First-principles data

Crystal & Space group & Theory & Remark & Total magnetic moment per formula unit [μB] \\
\hline
Sc$_{4}$Zr$_{9}$Zn$_{11}$ & Cmmm & r2SCAN & - & 0.00 \\
α-BiNbO$_{4}$ & - & r2SCAN & - & 0.00 \\
Sr$_{7}$Pa$_{4}$MoF$_{44}$ & P1 & r2SCAN & the magnetic order is undecided & 2.00 \\
SbO(AsO$_{4}$) & C2/c & r²SCAN+rVV10 & - & 0.00 \\
Be$_{2}$Al$_{3}$BS$_{8}$ & P-4 & HSE06 & - & 0.00 \\
Mn2PtNi5 & P4/mmm & LAK & another spin order may be lower & 11.13 \\
Ra$_{3}$BiMnF$_{5}$ & P4/nmm & r²SCAN+U & - & 0.00 \\
NiBiAsO5 & P-1 & PBE+U & - & 0.00 \\
Tl$_{2}$NiCl$_{5}$ & I4mm & HSE06 & another spin order may be lower & 1.00 \\
IrMo7Se16 & P1 & r²SCAN+rVV10 & - & 0.00 \\
CPN$_{3}$ & R-3c & HSE06 & - & 0.00 \\
Cr$_{3}$NbTi$_{2}$N$_{6}$ & P3m1 & TASK & another spin order may be lower & 7.72 \\
VSnSe$_{2}$S$_{2}$ & P3m1 & PBE+D3(BJ) & another spin order may be lower & 1.04 \\
Co2AgNi5 & P2 & WC & another spin order may be lower & 6.34 \\
PbV$_{2}$O$_{6}$ & C2/m & PBEsol & - & 0.00 \\
Sc$_{2}$HfAl$_{2}$C$_{4}$ & R-3m & r2SCAN & - & 0.00 \\
Rb2Ni2Cr3O12 & P213 & r²SCAN+U & the magnetic order is undecided & 0.00 \\
Cs$_{2}$Co$_{2}$Si$_{2}$O$_{7}$ & Pnn2 & r2SCAN & - & 0.00 \\
AlReO$_{4}$ & C2/m & HSE06 & - & 0.00 \\
Ce2TiTaN5 & Cmc21 & r2SCAN & - & 1.49 \\
Sr$_{4}$Cu$_{3}$Mn$_{2}$O$_{4}$S$_{4}$ & Ibam & r2SCAN & the magnetic order is undecided & 0.00 \\
Ti$_{2}$O & Pnnm & r2SCAN & - & 0.00 \\
BaPdAg & P2$_{1}$3 & PBE & - & 0.00 \\
Au$_{2}$ZnAl & Fm-3m & r2SCAN & - & 0.00 \\
Ca$_{2}$Hf$_{3}$O$_{8}$ & C2/m & r²SCAN0 & - & 0.00 \\
Al$_{2}$(SeO$_{4}$)$_{3}$ & P2$_{1}$3 & r2SCAN & - & 0.00 \\
Mn$_{2}$CoGe$_{2}$ & Pmma & r2SCAN & - & 7.66 \\
SrGaI$_{5}$ & I-4 & HSE06 & - & 0.00 \\
HgMn3Te4 & P-3m1 & PBE & another spin order may be lower & 10.99 \\
SrNi$_{2}$Sn$_{2}$ & P4/nmm & r²SCAN+rVV10 & - & 0.00 \\
Cs$_{2}$AgMnS$_{4}$ & Fddd & r²SCAN+rVV10 & - & 0.00 \\
B2 MgPd & - & r2SCAN & - & 0.00 \\